According to PET-OMat-S (machine-learned potential), Ge5SnS5Se [Pm] has a volume of the unit cell of 269.3 Å³, a number of formula units Z of 1 and a volume per atom of 22.44 Å³.